First-principles data

| compound | space group | method | remark | total spin moment [μB per formula unit] |
|---|---|---|---|---|
| Zr2CoAl3 | P63/mmc | r2SCAN meta-GGA | - | 2.55 |
| Fe₇Ti | Im3̄m | r2SCAN meta-GGA | - | 15.46 |
| WAl₆Lu₁₇O₃₆ | P1 | PBE0 | the magnetic order is undecided | 3.0 |
| CdBe3S4 | P21 | r2SCAN+rVV10 | - | 0.00 |
| ZnGeAsP | Cc | HSE06 hybrid DFT | - | 0.00 |
| ZrCo₃Rb₂F₁₂ | R3̄m | PBE+U | another spin order may be lower | 3.01 |
| CaSiN2 | P212121 | HSE06 hybrid DFT | - | 0.00 |
| IrSrGeSb₂ | I4mm | r2SCAN meta-GGA | - | 0.00 |
| AgBaSb | P6₃/mmc | HSEsol | - | 0.00 |
| PtPdFe₂Te₈ | C2/m | TM | another spin order may be lower | 1.51 |
| MnPbBa₂O₆ | Fm3̄m | r2SCAN+U | the magnetic order is undecided | 0.00 |
| MnCaO₂ | Fd3̄m | r2SCAN meta-GGA | - | 0.00 |
| Sn₂Hg₂Mn | Fmmm | vdW-DF-C09 | another spin order may be lower | 0.92 |
| Cu₂La₂O₅ | Cc | r2SCAN+U | - | 0.00 |
| PaSi | Cmcm | r2SCAN meta-GGA | - | 0.00 |
| CoCu₂I₄ | I4̄2m | WC | - | 0.00 |
| NiZrAs | Pnma | r2SCAN meta-GGA | - | 0.00 |
| InNiMg | Fddd | r2SCAN meta-GGA | - | 0.00 |
| Zn₃BaO₄ | C222₁ | r2SCAN meta-GGA | - | 0.00 |
| AlRb₂H₃ | P6₃mc | r2SCAN meta-GGA | - | 0.00 |
| Sn₂Cu₂Li₃Na | P3m1 | r2SCAN meta-GGA | - | 0.00 |
| Ga₂In₃Tl₃Na₈ | R3m | r2SCAN meta-GGA | - | 0.00 |
| AlZr₂Mn | Fm3̄m | DFT-LDA | - | 0.00 |
| Bi₂SeS₂ | Pnma | r2SCAN+D4 | - | 0.00 |
| Pt₄CoFe₅ | Pmmm | PBEsol+SOC | - | 16.70 |
| ZnGa2SnN4 | Pc | r2SCAN meta-GGA | - | 0.00 |
| neptunium diarsenide | P4/nmm | DFT (PBEsol) | other calculations of this phase find no net moment | 2.96 |
| CaB2S4 | R-3 | HSE06 hybrid DFT | - | 0.00 |
| CrBiS₂ | R3̄m | r2SCAN meta-GGA | - | 0.00 |
| BiW₄Ta | P4/nmm | r2SCAN meta-GGA | - | 0.00 |
| VMgRbCl₆ | C2 | r2SCAN+U+rVV10 | - | 2.00 |
| Cr2InGaO6 | Pm | BEEF-vdW | another spin order may be lower | 6.00 |